Computed values

At the r²SCAN+U level, K2Ni3O2(AsO4)2 (R-3m) (remark: the magnetic order is undecided) shows a largest local moment of 1.40 μB, a saturation magnetic polarisation Js of 0.08 T, an abs(P(EF)) of 59 % and an energy of the lowest non-ferromagnetic order relative to the ferromagnetic state of -4 meV per magnetic atom.
According to r2SCAN, VClF2 (Pnma) has a largest local moment of 1.50 μB, a saturation magnetic polarisation Js of 0.00 T and an energy of the lowest non-ferromagnetic order relative to the ferromagnetic state of -42.6 meV per magnetic atom.
According to r2SCAN, BaFe2As2 (Ba122) (I4/mmm) has a largest local moment of 2.91 μB, a saturation magnetic polarisation Js of 0.00 T, an abs(P(EF)) of 0.0 % and an energy of the lowest non-ferromagnetic order relative to the ferromagnetic state of -279 meV per magnetic atom. Experiment gives it an ordered moment of 0.87 μB (for Fe).
According to r2SCAN, MgNiGeO4 (Imma) has a largest local moment of 1.59 μB, a saturation magnetic polarisation Js of 0.00 T and an energy of the lowest non-ferromagnetic order relative to the ferromagnetic state of -150 meV per magnetic atom.
According to r2SCAN, Na2CoSe2 (Ibam) has a largest local moment of 2.23 μB, a saturation magnetic polarisation Js of 0.00 T and an energy of the lowest non-ferromagnetic order relative to the ferromagnetic state of -123.1 meV per magnetic atom.
According to r²SCAN+rVV10, Ca2NiN2 (I4/mmm) has a largest local moment of 1.09 μB, a saturation magnetic polarisation Js of 0.00 T and an energy of the lowest non-ferromagnetic order relative to the ferromagnetic state of -63 meV per magnetic atom.
At the r²SCAN+rVV10 level, V2OTe2 (I4/mmm) shows a largest local moment of 1.27 μB, a saturation magnetic polarisation Js of 0.00 T, an abs(P(EF)) of 0.0 % and an energy of the lowest non-ferromagnetic order relative to the ferromagnetic state of -58 meV per magnetic atom.
At the r²SCAN+U level, FeSnO2F2 (I41md) shows a largest local moment of 3.47 μB, a saturation magnetic polarisation Js of 0.00 T and an energy of the lowest non-ferromagnetic order relative to the ferromagnetic state of -2.6 meV per magnetic atom.
At the r2SCAN level, LuTaN2 (Fm-3m) shows a largest local moment of 0.71 μB, a saturation magnetic polarisation Js of 0.00 T and an energy of the lowest non-ferromagnetic order relative to the ferromagnetic state of -142 meV per magnetic atom.
According to r2SCAN, Sc3AlH (Pm-3m) has a largest local moment of 0.35 μB, a saturation magnetic polarisation Js of 0.33 T, an abs(P(EF)) of 33 % and an energy of the lowest non-ferromagnetic order relative to the ferromagnetic state of 40 meV per magnetic atom.
At the r²SCAN+U level, KCr2F7 (Imma) shows a largest local moment of 2.40 μB, a saturation magnetic polarisation Js of 0.00 T and an energy of the lowest non-ferromagnetic order relative to the ferromagnetic state of -7 meV per magnetic atom.
At the r²SCAN+U+rVV10 level, TiMoBr2Cl4 (P2/c) shows a largest local moment of 2.15 μB, a saturation magnetic polarisation Js of 0.00 T and an energy of the lowest non-ferromagnetic order relative to the ferromagnetic state of -3 meV per magnetic atom.
According to r2SCAN, Na2NbF6 (P42/mnm) has a largest local moment of 0.47 μB, a saturation magnetic polarisation Js of 0.09 T and an energy of the lowest non-ferromagnetic order relative to the ferromagnetic state of 0.0 meV per magnetic atom.
According to r2SCAN, K4Cu2Fe4O9 (C2) has a largest local moment of 3.50 μB, a saturation magnetic polarisation Js of 0.00 T and an energy of the lowest non-ferromagnetic order relative to the ferromagnetic state of -415.4 meV per magnetic atom.
According to r²SCAN+U, NiCoSiO4 (Imma) has a largest local moment of 2.61 μB, a saturation magnetic polarisation Js of 0.00 T and an energy of the lowest non-ferromagnetic order relative to the ferromagnetic state of -1 meV per magnetic atom.
According to r²SCAN+rVV10, Mn3Rh3S8 (R-3m) has a largest local moment of 3.99 μB and an abs(P(EF)) of 100 %.
According to r2SCAN, CsNp2O7 (P21) (remark: the magnetic order is undecided) has a largest local moment of 0.92 μB, a saturation magnetic polarisation Js of 0.00 T and an energy of the lowest non-ferromagnetic order relative to the ferromagnetic state of 0.0 meV per magnetic atom.
According to r²SCAN+rVV10, Gd2S3 (Pnma) has a largest local moment of 6.97 μB, a saturation magnetic polarisation Js of 0.00 T and an energy of the lowest non-ferromagnetic order relative to the ferromagnetic state of -4 meV per magnetic atom.
According to r2SCAN, VCrH4 (R-3m) has a largest local moment of 2.46 μB, a saturation magnetic polarisation Js of 0.00 T, an abs(P(EF)) of 0.0 % and an energy of the lowest non-ferromagnetic order relative to the ferromagnetic state of -86 meV per magnetic atom.
According to r2SCAN, GdSc2GaAl (P42nm) has a largest local moment of 7.63 μB, a saturation magnetic polarisation Js of 1.04 T and an abs(P(EF)) of 5 %.
According to r2SCAN, MgMnFeAs2 (P-4m2) (remark: the magnetic order is undecided) has a largest local moment of 3.86 μB, a saturation magnetic polarisation Js of 0.11 T and an energy of the lowest non-ferromagnetic order relative to the ferromagnetic state of -277 meV per magnetic atom.
At the PBE level, Ce2TiN3 (Immm) shows a largest local moment of 0.12 μB, a saturation magnetic polarisation Js of 0.04 T, an abs(P(EF)) of 22 % and an energy of the lowest non-ferromagnetic order relative to the ferromagnetic state of 0.3 meV per magnetic atom.
At the PBE level, K2MnIrO6 (Fm-3m) shows a largest local moment of 2.30 μB, a saturation magnetic polarisation Js of 0.08 T, an abs(P(EF)) of 13 % and an energy of the lowest non-ferromagnetic order relative to the ferromagnetic state of 37 meV per magnetic atom.
According to r²SCAN+U, CoGa3O6 (P-1) has a largest local moment of 2.84 μB, a saturation magnetic polarisation Js of 0.00 T and an energy of the lowest non-ferromagnetic order relative to the ferromagnetic state of -19 meV per magnetic atom.
At the r²SCAN+U level, FeAlNbO6 (P1) shows a largest local moment of 3.40 μB, a saturation magnetic polarisation Js of 0.47 T and an energy of the lowest non-ferromagnetic order relative to the ferromagnetic state of 3 meV per magnetic atom.
At the PBE level, K2CoMn2S4 (C222) shows a largest local moment of 3.56 μB, a saturation magnetic polarisation Js of 0.00 T and an abs(P(EF)) of 0.0 %.
At the r2SCAN level, MnNiAs (P63/mmc) shows a largest local moment of 4.11 μB, a saturation magnetic polarisation Js of 1.10 T, an abs(P(EF)) of 54 % and an energy of the lowest non-ferromagnetic order relative to the ferromagnetic state of 7 meV per magnetic atom.
According to r²SCAN+U, HgNiF5 (C2/c) has a largest local moment of 0.96 μB, a saturation magnetic polarisation Js of 0.00 T and an energy of the lowest non-ferromagnetic order relative to the ferromagnetic state of -38 meV per magnetic atom.
According to r²SCAN+rVV10, Ni2TiTcO6 (R-3) has a largest local moment of 1.59 μB, a saturation magnetic polarisation Js of 0.00 T and an energy of the lowest non-ferromagnetic order relative to the ferromagnetic state of -155 meV per magnetic atom.
According to r²SCAN+rVV10, RbTiF4 (P4/mmm) has a largest local moment of 0.68 μB, a saturation magnetic polarisation Js of 0.00 T and an energy of the lowest non-ferromagnetic order relative to the ferromagnetic state of -38.6 meV per magnetic atom.
According to r²SCAN+U, NiCr2O6 (P42/mnm) has a largest local moment of 1.53 μB, a saturation magnetic polarisation Js of 0.55 T, an abs(P(EF)) of 100 % and an energy of the lowest non-ferromagnetic order relative to the ferromagnetic state of 55 meV per magnetic atom.
At the r2SCAN level, Zr2Re3Fe (R-3m) shows a largest local moment of 2.77 μB, a saturation magnetic polarisation Js of 0.36 T, an abs(P(EF)) of 5 % and an energy of the lowest non-ferromagnetic order relative to the ferromagnetic state of 26 meV per magnetic atom.